Simulation summary

When CsAcO<sub>2</sub> in P6<sub>3</sub>/mmc is calculated with r2SCAN, the first-neighbor distance r(Ac–O) is 2.56 Å and the first-neighbor distance r(Cs–O) is 3.18 Å.

When Ba<sub>6</sub>Rh<sub>2</sub>Se in Pnnm is calculated with r2SCAN, the first-neighbor distance r(Ba–Rh) is 3.06 Å and the first-neighbor distance r(Ba–Se) is 3.21 Å.

We ran r2SCAN on Sc2MgSnN in P4/mmm and found that its first-neighbor distance r(Mg–N) is 2.17 Å, its first-neighbor distance r(Sc–N) is 2.23 Å and its first-neighbor distance r(Sc–Sn) is 3.11 Å.

We ran r2SCAN on Na<sub>3</sub>B<sub>5</sub>O<sub>8</sub>S in P2<sub>1</sub>/c and found that its first-neighbor distance r(B–O) is 1.35 Å, its first-neighbor distance r(B–S) is 1.82 Å and its first-neighbor distance r(Na–O) is 2.31 Å.

We ran r2SCAN+rVV10 on magnesium thioaluminate in R-3m and found that its first-neighbor distance r(Al–S) is 2.16 Å and its first-neighbor distance r(Mg–S) is 2.54 Å.

We ran r2SCAN on Ca3Cu2Si4 in C2/m and found that its first-neighbor distance r(Cu–Si) is 2.29 Å and its first-neighbor distance r(Ca–Si) is 3.14 Å.

We ran r2SCAN on Ag<sub>2</sub>V<sub>3</sub>SeS<sub>6</sub> in Amm2 and found that its first-neighbor distance r(V–S) is 2.34 Å, its first-neighbor distance r(Ag–S) is 2.47 Å and its first-neighbor distance r(Se–S) is 2.50 Å.

We ran r2SCAN on Zr<sub>2</sub>MnRh in P4/mmm and found that its first-neighbor distance r(Zr–Mn) is 2.85 Å and its first-neighbor distance r(Zr–Rh) is 2.85 Å.

We ran r2SCAN+rVV10 on TlCuGa<sub>2</sub>Br<sub>8</sub> in P-3 and found that its first-neighbor distance r(Ga–Br) is 2.33 Å, its first-neighbor distance r(Cu–Br) is 2.64 Å and its first-neighbor distance r(Tl–Br) is 3.71 Å.

When Mg<sub>2</sub>SeBr<sub>2</sub> in R-3m is calculated with r2SCAN+rVV10, the first-neighbor distance r(Mg–Br) is 2.67 Å and the first-neighbor distance r(Mg–Se) is 2.73 Å.

When Fe3PdAs4 in Pm is calculated with r2SCAN, the first-neighbor distance r(Fe–As) is 2.33 Å and the first-neighbor distance r(Pd–As) is 2.47 Å.

We ran r2SCAN on YAl<sub>2</sub>Sn<sub>2</sub> in Cmcm and found that its distance between nearest aluminum atoms is 2.72 Å, its first-neighbor distance r(Al–Sn) is 2.97 Å, its distance between nearest tin atoms is 3.10 Å and its first-neighbor distance r(Y–Sn) is 3.12 Å.

When C<sub>7</sub>H<sub>6</sub>CdN<sub>4</sub>S<sub>2</sub> in P2<sub>1</sub>/c is calculated with r2SCAN+rVV10, the first-neighbor distance r(C–H) is 1.08 Å, the first-neighbor distance r(C–N) is 1.17 Å, the first-neighbor distance r(C–S) is 1.63 Å and the first-neighbor distance r(Cd–N) is 2.26 Å.

When LiSbF6 in R-3 is calculated with r2SCAN, the first-neighbor distance r(Sb–F) is 1.89 Å and the first-neighbor distance r(Li–F) is 2.01 Å.

We ran r2SCAN+U on La2CoRuO8 in P-1 and found that its first-neighbor distance r(Ru–O) is 1.77 Å, its first-neighbor distance r(Co–O) is 1.83 Å and its first-neighbor distance r(La–O) is 2.42 Å.

We ran r2SCAN+rVV10 on CdBi2 in C2/m and found that its distance between nearest bismuth atoms is 3.12 Å and its first-neighbor distance r(Cd–Bi) is 3.12 Å.

We ran r2SCAN on Hf5FeZn4 in P4/mmm and found that its first-neighbor distance r(Hf–Fe) is 2.75 Å and its first-neighbor distance r(Hf–Zn) is 2.83 Å.

We ran r2SCAN+U on Ba<sub>2</sub>CuMgFe<sub>2</sub>F<sub>14</sub> in C2/c and found that its first-neighbor distance r(Cu–F) is 1.91 Å, its first-neighbor distance r(Fe–F) is 1.91 Å, its first-neighbor distance r(Mg–F) is 2.06 Å and its first-neighbor distance r(Ba–F) is 2.65 Å.

We ran r2SCAN+U on V<sub>4</sub>OF<sub>11</sub> in C2 and found that its first-neighbor distance r(V–O) is 1.64 Å and its first-neighbor distance r(V–F) is 1.91 Å.

When Tl2Lu3Cu5S8 in Cm is calculated with r2SCAN, the first-neighbor distance r(Cu–S) is 2.24 Å, the first-neighbor distance r(Lu–S) is 2.60 Å, the first-neighbor distance r(Tl–Cu) is 2.86 Å and the first-neighbor distance r(Tl–S) is 3.03 Å.

We ran r2SCAN on Na<sub>2</sub>YAcF<sub>8</sub> in I-4m2 and found that its first-neighbor distance r(Y–F) is 2.29 Å, its first-neighbor distance r(Na–F) is 2.46 Å and its first-neighbor distance r(Ac–F) is 2.48 Å.

We ran r2SCAN+U+rVV10 on TlFe2AuBr8 in P-1 and found that its first-neighbor distance r(Fe–Br) is 2.33 Å, its first-neighbor distance r(Au–Br) is 2.43 Å and its first-neighbor distance r(Tl–Br) is 3.25 Å.

We ran r2SCAN on TlCaZrF<sub>7</sub> in Cmcm and found that its first-neighbor distance r(Zr–F) is 2.02 Å, its first-neighbor distance r(Ca–F) is 2.25 Å and its first-neighbor distance r(Tl–F) is 2.96 Å.

We ran r2SCAN on RbGe<sub>3</sub>NbO<sub>9</sub> in P-6c2 and found that its first-neighbor distance r(Ge–O) is 1.73 Å, its first-neighbor distance r(Nb–O) is 1.98 Å and its first-neighbor distance r(Rb–O) is 3.01 Å.

We ran r2SCAN on Mo<sub>2</sub>Cr<sub>4</sub>Al<sub>3</sub>C<sub>3</sub> in C2/c and found that its first-neighbor distance r(Cr–C) is 1.97 Å, its first-neighbor distance r(Mo–C) is 2.09 Å and its first-neighbor distance r(Cr–Al) is 2.64 Å.

When caesium platinide in P6<sub>3</sub>/mmc is calculated with r2SCAN, the first-neighbor distance r(Cs–Pt) is 3.33 Å and the distance between nearest cesium atoms is 3.88 Å.

We ran r2SCAN+rVV10 on Ba2RhCuN in P4/mmm and found that its first-neighbor distance r(Rh–N) is 1.89 Å, its first-neighbor distance r(Ba–N) is 2.83 Å and its first-neighbor distance r(Ba–Cu) is 3.40 Å.

When NdSb<sub>5</sub>O<sub>12</sub> in R-3m is calculated with r2SCAN, the first-neighbor distance r(Sb–O) is 1.98 Å and the first-neighbor distance r(Nd–O) is 2.66 Å.

We ran r2SCAN on Hf<sub>5</sub>MoFe<sub>4</sub> in P4/mmm and found that its first-neighbor distance r(Hf–Fe) is 2.73 Å and its first-neighbor distance r(Hf–Mo) is 2.84 Å.

We ran r2SCAN on Ba<sub>4</sub>Sr in R-3m and found that its first-neighbor distance r(Ba–Sr) is 4.37 Å.

When Ca<sub>3</sub>Pt<sub>4</sub>Sn<sub>4</sub> in I-43m is calculated with r2SCAN, the first-neighbor distance r(Pt–Sn) is 2.50 Å and the first-neighbor distance r(Ca–Sn) is 3.33 Å.

We ran r2SCAN on Y<sub>3</sub>RuGe<sub>3</sub> in C2/m and found that its first-neighbor distance r(Ru–Ge) is 2.43 Å, its distance between nearest germanium atoms is 2.70 Å and its first-neighbor distance r(Y–Ge) is 2.93 Å.